r2SCAN with HSE06 band edges run on double perovskite tricalcium tellurate, Te(Ca), 2a position (0, 0, 0), optimal growth conditions for forming this defect (remark: further charges may be stable) finished: E_f(q = -2, EF = E_VBM) = 11.65 eV